{"compound": "orthorhombic EuICl", "space_group": "Pnma, no. 62", "method": "r2SCAN+rVV10 shifted to the HSE06 gap", "index of refraction for a-polarized light (589 nm)": 2.05, "refractive index along the b axis at 589 nm": 2.07, "refractive index n in the crystallographic c direction at λ = 589 nm": 2.03}
{"compound": "monoclinic Ti2CoRhBi2", "space_group": "Pm, no. 6", "method": "r2SCAN shifted to the HSE06 gap", "refractive index at 589 nm nearly normal to the ab plane": 6.62, "refractive index along the b axis at 589 nm": 6.96, "principal refractive index at 589 nm (9° from a)": 7.08}
{"compound": "orthorhombic C5H2S4", "space_group": "P212121, no. 19", "method": "r2SCAN+rVV10 shifted to the HSE06 gap", "index of refraction for a-polarized light (589 nm)": 1.87, "refractive index along the b axis at 589 nm": 2.93, "refractive index n in the crystallographic c direction at λ = 589 nm": 2.24}
{"compound": "tetragonal ordered Mg0.2Cd0.8O", "space_group": "I4/mmm, no. 139", "method": "r2SCAN shifted to the HSE06 gap", "refractive index at 589 nm (E ⊥ c)": 2.33, "refractive index n in the crystallographic c direction at λ = 589 nm": 2.29}
{"compound": "monoclinic NH4ZrF5·H2O", "space_group": "P21/c, no. 14", "method": "r2SCAN+rVV10 shifted to the HSE06 gap", "principal refractive index at 589 nm (27° from a)": 1.49, "n (λ = 589 nm, E at 49° to c)": 1.51, "refractive index along the b axis at 589 nm": 1.53}
{"compound": "rhombohedral K2TlAl3F12", "space_group": "R-3m, no. 166", "method": "r2SCAN shifted to the HSE06 gap", "refractive index at 589 nm (E ⊥ c)": 1.47, "refractive index n in the crystallographic c direction at λ = 589 nm": 1.48}
{"compound": "monoclinic TlIn2GaCl4", "space_group": "P2/m, no. 10", "method": "r2SCAN+rVV10 shifted to the HSE06 gap", "RI (λ = 589 nm, ⊥ ab plane)": 2.51, "index of refraction for a-polarized light (589 nm)": 2.54, "refractive index along the b axis at 589 nm": 2.55}
{"compound": "rhombohedral PbMg(BO3)2", "space_group": "R-3, no. 148", "method": "r2SCAN shifted to the HSE06 gap", "refractive index at 589 nm (E ⊥ c)": 2.02, "refractive index n in the crystallographic c direction at λ = 589 nm": 1.86}
{"compound": "orthorhombic BaLaCuTe2Se", "space_group": "Cmcm, no. 63", "method": "r2SCAN+rVV10 shifted to the HSE06 gap", "index of refraction for a-polarized light (589 nm)": 3.14, "refractive index along the b axis at 589 nm": 3.23, "refractive index n in the crystallographic c direction at λ = 589 nm": 3.11}
{"compound": "rhombohedral Ba2NiTcO6", "space_group": "R-3m, no. 166", "method": "r2SCAN+U shifted to the HSE06 gap", "refractive index at 589 nm (E ⊥ c)": 1.84, "refractive index n in the crystallographic c direction at λ = 589 nm": 2.07}
{"compound": "triclinic Cs2V2O(PO4)2", "space_group": "P-1, no. 2", "method": "r2SCAN+U shifted to the HSE06 gap", "principal refractive index at 589 nm (35° from a)": 1.64, "n (λ = 589 nm, E at 51° to c)": 1.67, "index of refraction at 24° to the b-axis for a wavelength of 589 nm": 1.74}
{"compound": "orthorhombic ordered BiOI0.75Cl0.25", "space_group": "Amm2, no. 38", "method": "r2SCAN+rVV10 shifted to the HSE06 gap", "index of refraction for a-polarized light (589 nm)": 2.82, "refractive index along the b axis at 589 nm": 2.80, "refractive index n in the crystallographic c direction at λ = 589 nm": 2.55}